CuIr₂Pt (space group No. 123) | PBEsol+DMFT | electronic specific heat coefficient Cel/T 9.096 mJ/(mol K²)
double perovskite NdO₆RuSr₂ | PET-OMat, by thermodynamic integration | melting temperature Tm calculated with a foundation potential 1354 K | uMLIP-predicted latent heat of melting 101 kJ/mol | volume change on fusion calculated with a universal interatomic potential 13.4 %